First-principles data

[HSE06 with spin-orbit coupling] TlBiO2 in Cm: HSE06+SOC band gap indirectness (E_dir − Eg) = 0.13 eV, valence-band-edge valley splitting calculated with HSE06 = 0.000 meV, Rashba contribution to the spin texture at the conduction band edge (HSE06) = 36 %